{"compound": "LiTiRuAs", "space_group": "F-43m", "method": "LDA", "lowest Γ-point phonon frequency excluding acoustic modes (imaginary reported as negative) [cm-1]": 208.5}
{"compound": "chalcopyrite ZnGeAs2", "space_group": "I-42d", "system": "-2% uniaxial strain along [100]", "method": "SevenNet-0 (machine-learned potential)", "lowest Γ-point phonon frequency excluding acoustic modes (imaginary reported as negative) [cm-1]": 65.15}
{"compound": "cubic antiperovskite Ca3NBi", "method": "PBEsol", "lowest Γ-point phonon frequency excluding acoustic modes (imaginary reported as negative) [cm-1]": 96.95, "average lattice thermal conductivity at 300 K [W m⁻¹ K⁻¹]": 4.875, "average κ_L at 300 K (isotopically pure) [W m⁻¹ K⁻¹]": 4.934}
{"compound": "β-V2O5", "space_group": "P21/m", "system": "biaxial ε_∥ = -2.4%, (001) plane", "method": "PET-OMAD-S+D3(BJ) (machine-learned potential)", "lowest Γ-point phonon frequency excluding acoustic modes (imaginary reported as negative) [cm-1]": 107.6}
{"compound": "rhombohedral FeBiO3", "space_group": "R3c", "system": "+2% biaxial strain parallel to (10-10), zero out-of-plane strain", "method": "r2SCAN", "lowest Γ-point phonon frequency excluding acoustic modes (imaginary reported as negative) [cm-1]": 67.15}
{"compound": "tetragonal InPd3Pt4", "space_group": "I4/mmm", "system": "in the unit cell of Pt4Pd3Al", "method": "SevenNet-0 (machine-learned potential)", "lowest Γ-point phonon frequency excluding acoustic modes (imaginary reported as negative) [cm-1]": 67.29}
{"compound": "monoclinic NiCaBa", "space_group": "P21/m", "system": "[100] axis strained uniaxially by +2%", "method": "r2SCAN", "lowest Γ-point phonon frequency excluding acoustic modes (imaginary reported as negative) [cm-1]": 45.01}
{"compound": "tetragonal CdNa2SiSe4", "space_group": "I-4", "method": "r²SCAN+D3(BJ)", "lowest Γ-point phonon frequency excluding acoustic modes (imaginary reported as negative) [cm-1]": 43.00, "mean high-frequency relative permittivity": 4.663, "directionally averaged long-wavelength refractive index": 2.159, "double refraction (n_e − n_o)": -0.007}
{"compound": "LuBiO2I2", "space_group": "P4mm", "method": "SevenNet-l3i5+D3(BJ) (machine-learned potential)", "lowest Γ-point phonon frequency excluding acoustic modes (imaginary reported as negative) [cm-1]": 42.56}
{"compound": "tetragonal AlMg2Y3", "space_group": "P4/mmm", "method": "SevenNet-l3i5 (machine-learned potential)", "lowest Γ-point phonon frequency excluding acoustic modes (imaginary reported as negative) [cm-1]": 71.69}
{"compound": "FeSi-type AlPd", "method": "PET-MAD-S 1.6 (machine-learned potential)", "lowest Γ-point phonon frequency excluding acoustic modes (imaginary reported as negative) [cm-1]": 120.8}
{"compound": "cubic RuZrLiAs", "space_group": "F-43m", "method": "PBEsol", "lowest Γ-point phonon frequency excluding acoustic modes (imaginary reported as negative) [cm-1]": 175.6, "mean high-frequency relative permittivity": 18.96, "directionally averaged long-wavelength refractive index": 4.354, "double refraction (n_e − n_o)": 0.000}